First-principles data

Crystal; Space group; Case; measured; Method; Remark; Result
V₄TeSe; Imma; -; -; r2SCAN+D3(BJ); -; "calculated density 6.691 g/cm³; mean NN distance 2.565 Å; a-axis lattice constant 4.469 Å; b lattice parameter 4.495 Å; lattice constant c 20.28 Å; average bond length from Se to its 5 closest atoms 2.513 Å"
indium oxychloride (InOCl); Pmmn; electron carriers; -; r2SCAN + spin-orbit coupling; -; "thermoelectric power at 600 K and a carrier density of 1e+18 cm⁻³ -450 μV K⁻¹; thermoelectric power at 600 K and a carrier density of 1e+19 cm⁻³ -257 μV K⁻¹; thermoelectric power at 600 K and a carrier density of 1e+20 cm⁻³ -96 μV K⁻¹"
LiSnF₅; C2/c; -; -; the RPA on formation and cohesion (on r2SCAN's orbitals); -; atomisation energy per atom within the random phase approximation (RPA) 3.97 eV/atom
FePtCl₆; C2/c; -; -; r2SCAN+U+rVV10; -; "electron effective mass at 8° from [10−1] 3.5 m0; effective mass of electrons along the crystallographic b axis 6.1 m0; CB effective mass me* at 21° from the a* direction 9.9 m0"
double perovskite Sr₂CaMoO₆; -; -; -; r2SCAN; -; "frequency of the most intense Raman mode 785 cm⁻¹; area percentage of the strongest Raman peak 47; Raman efficiency dS/dΩ of the most intense line 390 ×10⁻⁹ per cm per sr; differential Raman cross section per unit volume summed over all lines 830 ×10⁻⁹ per cm per sr; average electronic dielectric constant 4.29"
HfZr₂N₄; Cmcm; -; -; HSE06; -; calculated energy band gap 0.75 eV
HfZrW₄; F-43m; -; -; r2SCAN; -; "N_5d(EF) of Hf in states/(eV·Hf atom) 0.29; N_4d(EF) of Zr in states/(eV·Zr atom) 0.30; N_5d(EF) of W in states/(eV·W atom) 0.34"
SrLaMg₂Ru; P4/mmm; -; -; r2SCAN; -; maximum ρλ over the transport axes 22.9 ×10⁻¹⁶ Ω m²
LiMn(PO₄)₂; P-1; -; -; r2SCAN+U; -; "convex hull distance ΔE_hull 94 meV atom⁻¹; calculated density 3.35 g/cm³"
K3Cd2RhO6; C2/m; -; -; r2SCAN; -; density of electronic states at εF 0.17 per eV per atom
1T-zirconium disulfide; -; -; electronic permittivity 9.23 (CdI2 type, in the basal plane, 298 K, infrared reflectance), static permittivity 34.5 (in the basal plane, infrared reflectivity); r2SCAN; -; "average electronic dielectric constant 8.10; mean static relative permittivity εs 29.1; mean polar phonon frequency 39 meV; average phonon energy 27 meV"
BeCdHgTe₃; Cm; -; -; PBEsol; -; conduction-band effective mass 0.07 m0
Sc₄Se₃SCl₄; Fmm2; -; -; SevenNet-l3i5+D3(BJ) (machine-learned potential); -; frequency of the lowest Γ-point optical mode (negative values denote imaginary frequencies) 68.88 cm⁻¹
Ca₆N₂Se₃; R-3c; -; -; r2SCAN; -; volume 21.8 Å³/atom
Cu3PS4; Pmn21; -; -; r2SCAN; -; "Cu 3d electron count per atom (filled states) 9.7; occupied Cu 3d band center relative to the valence band maximum -2.15 eV; P 3p electron count per atom (filled states) 2.8; S 3p electron count per atom (filled states) 4.7; occupied S 3p band center relative to the valence band maximum -4.57 eV"
ScHf₃N₄; Pm-3m; -; -; Eliashberg theory (on r2SCAN's linear response, with PBEsol's spin-orbit correction); -; "Sommerfeld coefficient γ (r2SCAN, SOC-corrected where applicable) 8.30 mJ/(mol K²); superconducting transition temperature from anisotropic Eliashberg theory in r2SCAN, including any correction for spin-orbit coupling 6.0 K; electron-phonon coupling parameter λel-ph 0.63; superconducting critical temperature Tc (isotropic Migdal–Eliashberg, r2SCAN, with any spin–orbit coupling correction) 5.3 K; r2SCAN Fermi-surface spread of the superconducting gap Δk, including any spin-orbit correction 65 %; clean-limit London penetration depth (r2SCAN, with any spin-orbit correction) 31 nm"
FeNi₂RhN; P4/mmm; -; -; r2SCAN; -; magnetization M 1.02 μ_B/atom
TmCr₆GaGe₅; Pm; u: 6.2, j: 0.76, double counting: fixed, bands: r2scan, kelvin: 600; -; r2SCAN+DMFT at 600 K with U = 6.2 eV, J = 0.76 eV and a fixed double counting, paramagnetic, with an assumed rate for phonons; -; paramagnetic ρ_DMFT(600 K) 138 micro-ohm cm
ScTi₂N₃; P-3m1; cell parameters taken from ScHf₂N₃; -; SOGGA; -; calculated energy band gap 0.00 eV
lithium manganese silicate (Li₂MnSiO₄); Pmn2₁; -; -; r2SCAN+U and HSE06; -; static dielectric constant ε0 6.4
RbBa(CO₃)F; P-6m2; -; -; r2SCAN + spin-orbit coupling; -; "valence-band spin splitting 0.00 meV; spin splitting of the conduction band 0.00 meV"
CaSiAs₂; I-42d; -; -; r2SCAN; signs depend on the cell's orientation; "electronic EO coefficient r63^el -1.38 pm/V; electronic EO coefficient r41^el -1.50 pm/V"
TlAuCl₅; P-1; -; -; r2SCAN+rVV10; -; "mean net atomic charge of Tl from Bader analysis 1.08 e; mean net atomic charge of Au from Bader analysis 0.87 e; mean net atomic charge of Cl from Bader analysis -0.39 e"
GaGeAsS; P-6m2; -; -; r2SCAN; -; clamped-ion permittivity ε∞ computed with the r2SCAN functional 8.46